Simulation summary

Compound; Symmetry; Functional; Result
LaYPt4Sn2; P-6m2; r²SCAN; "V_zz(La) -7.17 ×10²¹ V/m²; asymmetry parameter η of the La EFG tensor 0.00; absolute value of the nuclear quadrupole coupling constant of lanthanum 35.7 MHz; position of the highest-frequency peak in the lanthanum NQR spectrum 7.66 MHz; V_zz(Y) -3.81 ×10²¹ V/m²; asymmetry parameter η of the Y EFG tensor 0.00"
YSc2RhIn3Ge2; No. 38; r²SCAN; "V_zz(Y) 2.35 ×10²¹ V/m²; asymmetry parameter η of the Y EFG tensor 0.74; V_zz(Sc) -1.29 ×10²¹ V/m²; asymmetry parameter η of the Sc EFG tensor 0.68; absolute value of the nuclear quadrupole coupling constant of scandium 6.86 MHz; position of the highest-frequency peak in the scandium NQR spectrum 1.40 MHz"